According to r2SCAN+rVV10, tetragonal RbK₂Cu₂Cl₇ (space group I4/mmm, tetragonal) has an E_f of -1.6 eV per atom.
According to r2SCAN+rVV10, tetragonal ThCu₂Sn₂ (space group P4/nmm, tetragonal) has an E_f of -0.4 eV per atom.
At the DFT-r2SCAN level, triclinic In₄AlBP₄As₂ (space group P1, triclinic) shows an E_f of -0.3 eV per atom.
At the r2SCAN+rVV10 level, BaLaAuTe2Se (space group Cmcm) shows an E_f of -1.6 eV per atom.